Cr$_2$W$_2$V$_5$ (P-1)
functional: DFT-r2SCAN
energy above the convex hull: 57 meV/atom
E$_{coh}$: 5.13 eV per atom
density of states at the Fermi energy: 0.89 per eV per atom
band-structure Sommerfeld coefficient γ$_{band}$: 18.90 mJ/(mol K²)
D$_{calc}$: 9.79 g/cm^3
energy of formation including the spin-orbit interaction: 0.021 eV per atom

Ga$_2$AgLa$_8$ (C2/m)
functional: DFT-r2SCAN
energy above the convex hull: 28 meV/atom
E$_{coh}$: 3.93 eV per atom
density of states at the Fermi energy: 0.88 per eV per atom
band-structure Sommerfeld coefficient γ$_{band}$: 22.9 mJ/(mol K²)
D$_{calc}$: 6.53 g/cm^3

Y5CoAg4 (P4/mmm)
functional: DFT-r2SCAN
energy above the convex hull: 5 meV/atom
E$_{coh}$: 3.96 eV per atom
density of states at the Fermi energy: 0.64 per eV per atom
band-structure Sommerfeld coefficient γ$_{band}$: 15.2 mJ/(mol K²)
D$_{calc}$: 6.75 g/cm^3

Ga$_3$Rh$_4$ScLa$_2$ (P-4m2)
functional: DFT-r2SCAN
energy above the convex hull: 48 meV/atom
E$_{coh}$: 5.11 eV per atom
density of states at the Fermi energy: 0.63 per eV per atom
band-structure Sommerfeld coefficient γ$_{band}$: 14.8 mJ/(mol K²)
D$_{calc}$: 8.06 g/cm^3

Pt$_3$Co$_2$V$_3$ (Pmmm)
functional: DFT-r2SCAN
energy above the convex hull: 141 meV/atom
E$_{coh}$: 5.43 eV per atom
density of states at the Fermi energy: 0.71 per eV per atom
band-structure Sommerfeld coefficient γ$_{band}$: 13.36 mJ/(mol K²)
D$_{calc}$: 13.37 g/cm^3
energy of formation including the spin-orbit interaction: -0.367 eV per atom

Ru$_4$Ca$_3$SrO$_{12}$ (Pm)
functional: DFT-r2SCAN
energy above the convex hull: 8 meV/atom
E$_{coh}$: 5.43 eV per atom
density of states at the Fermi energy: 0.34 per eV per atom
band-structure Sommerfeld coefficient γ$_{band}$: 16.0 mJ/(mol K²)
D$_{calc}$: 5.78 g/cm^3

Fe$_2$CdKBr$_8$ (C2/m)
functional: r2SCAN+U+rVV10
energy above the convex hull: 94 meV/atom
density of states at the Fermi energy: 0.48 per eV per atom
band-structure Sommerfeld coefficient γ$_{band}$: 13.6 mJ/(mol K²)
D$_{calc}$: 3.91 g/cm^3

CaMn2Ge2 (I4/mmm)
functional: DFT-r2SCAN
energy above the convex hull: 0.0 meV/atom
E$_{coh}$: 3.78 eV per atom
density of states at the Fermi energy: 0.25 per eV per atom
band-structure Sommerfeld coefficient γ$_{band}$: 2.90 mJ/(mol K²)
D$_{calc}$: 5.19 g/cm^3